Calculated properties

formula & symmetry & method & density of states within about 0.4 eV of the Fermi energy [states/eV per atom] \\
\hline
Au₂In₂Sn & P3m1, trigonal & TM & 0.418 \\